DFT results

CaY2IrO6 (P21/c); r2SCAN meta-GGA; Ir–O nearest-neighbor distance 1.99 Å; Y–O nearest-neighbor distance 2.21 Å; Ca–O nearest-neighbor distance 2.23 Å
NiO6PbTl2 (C2); r2SCAN+U; Ni–O nearest-neighbor distance 2.00 Å; Tl–O nearest-neighbor distance 2.11 Å; Pb–O nearest-neighbor distance 2.14 Å
lithium formate monohydrate (Pna21); r2SCAN+rVV10; H–O nearest-neighbor distance 0.98 Å; H–C nearest-neighbor distance 1.10 Å; C–O nearest-neighbor distance 1.26 Å; Li–O nearest-neighbor distance 1.90 Å
NaRb3S6U2 (C2/m); r2SCAN+rVV10; U–S nearest-neighbor distance 2.72 Å; Na–S nearest-neighbor distance 2.92 Å; Rb–S nearest-neighbor distance 3.21 Å
La2PdPt2 (Immm); r2SCAN meta-GGA; distance between nearest platinum atoms 2.76 Å; Pd–Pt nearest-neighbor distance 2.91 Å; La–Pt nearest-neighbor distance 3.02 Å
Cl6Po2Ta (P-1); r2SCAN+rVV10; Ta–Cl nearest-neighbor distance 2.32 Å; distance between nearest polonium atoms 2.88 Å
Fe6IrRh5 (Immm); r2SCAN meta-GGA; Fe–Ir nearest-neighbor distance 2.59 Å; Fe–Rh nearest-neighbor distance 2.59 Å
Cu2Ge (Pnma); r2SCAN meta-GGA; Cu–Ge nearest-neighbor distance 2.47 Å
TlTmSnBr6 (P312); r2SCAN+rVV10; Tm–Br nearest-neighbor distance 2.76 Å; Sn–Br nearest-neighbor distance 2.96 Å; Tl–Br nearest-neighbor distance 3.27 Å
MgN4ScZr2 (Imma); r2SCAN meta-GGA; Zr–N nearest-neighbor distance 2.24 Å; Sc–N nearest-neighbor distance 2.27 Å; Mg–N nearest-neighbor distance 2.28 Å
KCeMnTe3 (Cmcm); r2SCAN+rVV10; Mn–Te nearest-neighbor distance 2.70 Å; Ce–Te nearest-neighbor distance 3.19 Å; K–Te nearest-neighbor distance 3.55 Å
Hf2La3N3O4 (Imm2); r2SCAN meta-GGA; Hf–O nearest-neighbor distance 2.03 Å; Hf–N nearest-neighbor distance 2.10 Å; La–O nearest-neighbor distance 2.29 Å; La–N nearest-neighbor distance 2.48 Å
Po4UY (Imm2); r2SCAN+rVV10; Y–Po nearest-neighbor distance 3.12 Å; distance between nearest polonium atoms 3.16 Å; U–Po nearest-neighbor distance 3.17 Å
Sc6Rh5Pd (Immm); r2SCAN meta-GGA; Sc–Rh nearest-neighbor distance 2.77 Å; Sc–Pd nearest-neighbor distance 2.81 Å
Y5Ru4Zn (P4/mmm); r2SCAN meta-GGA; Y–Ru nearest-neighbor distance 2.89 Å; Y–Zn nearest-neighbor distance 3.10 Å
Bi4La2Ni (P-4m2); r2SCAN+rVV10; Ni–Bi nearest-neighbor distance 2.59 Å; distance between nearest bismuth atoms 3.21 Å; La–Ni nearest-neighbor distance 3.22 Å
Fe2S2Y5 (Cmcm); r2SCAN meta-GGA; distance between nearest iron atoms 2.31 Å; Y–S nearest-neighbor distance 2.86 Å; Y–Fe nearest-neighbor distance 2.89 Å
AuPd8Te2 (C2/m); r2SCAN meta-GGA; Pd–Te nearest-neighbor distance 2.59 Å; Pd–Au nearest-neighbor distance 2.77 Å
CrMnP2Sr (I-4m2); r2SCAN meta-GGA; Cr–P nearest-neighbor distance 2.40 Å; Mn–P nearest-neighbor distance 2.40 Å; Sr–P nearest-neighbor distance 3.29 Å
C6CoCs2LiN6 (Fm-3m); r2SCAN meta-GGA; C–N nearest-neighbor distance 1.16 Å; Co–C nearest-neighbor distance 1.87 Å; Li–N nearest-neighbor distance 2.20 Å; Cs–N nearest-neighbor distance 3.72 Å
YAu6Ga2 (C2/m); r2SCAN meta-GGA; distance between nearest gallium atoms 2.52 Å; Au–Ga nearest-neighbor distance 2.59 Å; Y–Au nearest-neighbor distance 3.06 Å
HfIrNbTa (F-43m); r2SCAN meta-GGA; Hf–Ir nearest-neighbor distance 2.82 Å; Hf–Nb nearest-neighbor distance 2.82 Å; Ta–Nb nearest-neighbor distance 2.82 Å
AsBi2Sc5 (Pnma); r2SCAN meta-GGA; Sc–As nearest-neighbor distance 2.67 Å; Sc–Bi nearest-neighbor distance 2.98 Å
Mg6Bi3Sb (Cmc21); r2SCAN+rVV10; Mg–Sb nearest-neighbor distance 2.74 Å; Mg–Bi nearest-neighbor distance 2.86 Å
KLaFe(CN)6 (P-31c); r2SCAN meta-GGA; C–N nearest-neighbor distance 1.17 Å; Fe–C nearest-neighbor distance 1.87 Å; La–N nearest-neighbor distance 2.52 Å; K–N nearest-neighbor distance 2.88 Å
GaIn2Nb5 (I4/mcm); r2SCAN meta-GGA; distance between nearest gallium atoms 2.53 Å; distance between nearest niobium atoms 2.53 Å; Nb–Ga nearest-neighbor distance 2.74 Å; Nb–In nearest-neighbor distance 2.86 Å
AsCMn3 (Cmcm); r2SCAN meta-GGA; Mn–C nearest-neighbor distance 1.96 Å; Mn–As nearest-neighbor distance 2.56 Å
Y5PdAg4 (P4/mmm); r2SCAN meta-GGA; Y–Pd nearest-neighbor distance 3.05 Å; Y–Ag nearest-neighbor distance 3.13 Å
SSbY3 (Cmcm); r2SCAN+rVV10; Y–S nearest-neighbor distance 2.63 Å; Y–Sb nearest-neighbor distance 3.08 Å
Cl5InPu (C2/c); r2SCAN+rVV10; Pu–Cl nearest-neighbor distance 2.54 Å; In–Cl nearest-neighbor distance 3.09 Å
AmAuKSe3 (Cmcm); r2SCAN+rVV10; Au–Se nearest-neighbor distance 2.53 Å; Am–Se nearest-neighbor distance 2.86 Å; K–Se nearest-neighbor distance 3.30 Å
Bi2CaO6Pd (R3); r2SCAN meta-GGA; Pd–O nearest-neighbor distance 1.97 Å; Ca–O nearest-neighbor distance 2.22 Å; Bi–O nearest-neighbor distance 2.32 Å